Simulation summary

r2SCAN shifted to the HSE06 gap gives orthorhombic BiNbO₄ [Cmc2₁] a refractive index at long wavelengths of 2.35, an electronic permittivity of 5.52, a refractive index at 589 nm of 2.45, a birefringence at long wavelengths of 0.079, a birefringence at 589 nm of 0.102 and a Abbe number of 19.
r2SCAN shifted to the HSE06 gap predicts that monoclinic Cs₄TlPu₃O₁₂ [C2/m] has a refractive index at long wavelengths of 2.22, an electronic permittivity of 4.91, a refractive index at 589 nm of 2.40, a birefringence at long wavelengths of 0.058, a birefringence at 589 nm of 0.122 and an onset of direct absorption at 1 per μm of 2.52 eV.
r2SCAN+rVV10 shifted to the HSE06 gap predicts that monoclinic AgSnSbSe₃ [P2₁/m] has a refractive index at long wavelengths of 4.12, an electronic permittivity of 17.0, a refractive index at 589 nm of 4.97, a birefringence at long wavelengths of 0.780, a birefringence at 589 nm of 1.706 and an onset of direct absorption at 1 per μm of 1.14 eV.
r2SCAN+U+rVV10 shifted to the HSE06 gap gives trigonal Rb₃CdMn₂Cl₉ [P3̄m1] a refractive index at long wavelengths of 1.76, an electronic permittivity of 3.09, a refractive index at 589 nm of 1.79, a birefringence at long wavelengths of 0.000, a birefringence at 589 nm of 0.000 and a Abbe number of 35.
r2SCAN shifted to the HSE06 gap gives trigonal BaBiPuO₆ [P3̄1c] a refractive index at long wavelengths of 2.23, an electronic permittivity of 4.96, a refractive index at 589 nm of 2.39, a birefringence at long wavelengths of 0.287, a birefringence at 589 nm of 0.397 and a Abbe number of 7.2.
r2SCAN shifted to the HSE06 gap gives Na2PbO3 [C2/m] a refractive index at long wavelengths of 1.99, an electronic permittivity of 3.95, a refractive index at 589 nm of 2.09, a birefringence at long wavelengths of 0.065, a birefringence at 589 nm of 0.073 and an onset of direct absorption at 1 per μm of 2.87 eV.
r2SCAN shifted to the HSE06 gap with spin–orbit coupling predicts that H3SI [R3m] has a refractive index at long wavelengths of 2.09, an electronic permittivity of 4.36, a refractive index at 589 nm of 2.18, a birefringence at long wavelengths of 0.236, a birefringence at 589 nm of 0.276 and a Abbe number of 17.
r2SCAN shifted to the HSE06 gap gives K2Cu(SO4)Cl2 [Pnma] a refractive index at long wavelengths of 1.59, an electronic permittivity of 2.52, a refractive index at 589 nm of 1.61, a birefringence at long wavelengths of 0.095, a birefringence at 589 nm of 0.111 and a Abbe number of 42.
r2SCAN+rVV10 shifted to the HSE06 gap gives orthorhombic AgInHfTe₃ [Cmcm] a refractive index at long wavelengths of 4.26, an electronic permittivity of 18.1, a refractive index at 589 nm of 4.42, a birefringence at long wavelengths of 0.477, a birefringence at 589 nm of 0.764 and an onset of direct absorption at 1 per μm of 0.57 eV.
r2SCAN shifted to the HSE06 gap gives monoclinic Rb₃TlO₃ [C2/m] a refractive index at long wavelengths of 1.84, an electronic permittivity of 3.39, a refractive index at 589 nm of 1.94, a birefringence at long wavelengths of 0.125, a birefringence at 589 nm of 0.165 and a Abbe number of 8.2.
r2SCAN shifted to the HSE06 gap predicts that AlAmTaO5 [C2/c] has a refractive index at long wavelengths of 2.41, an electronic permittivity of 5.83, a refractive index at 589 nm of 2.40, a birefringence at long wavelengths of 0.079, a birefringence at 589 nm of 0.971 and an onset of direct absorption at 1 per μm of 1.47 eV.
r2SCAN+rVV10 shifted to the HSE06 gap predicts that monoclinic NpSn₂Cl₈ [C2/m] has a refractive index at long wavelengths of 2.03, an electronic permittivity of 4.10, a refractive index at 589 nm of 2.12, a birefringence at long wavelengths of 0.080, a birefringence at 589 nm of 0.092 and an onset of direct absorption at 1 per μm of 2.80 eV.